r2SCAN predicts that NaGdCr2O8 (I-4m2) has a magnetic moment per formula unit of 7.00 μB. HSE06 gives BaHfN2 (P4/nmm) a magnetic moment per formula unit of 0.00 μB. r2SCAN+rVV10 gives KBiGeS4 (P21/c) a magnetic moment of 0.00 μB per formula unit. r2SCAN gives La2Sn3N6 (C2/m) a net moment per formula unit of 0.00 μB.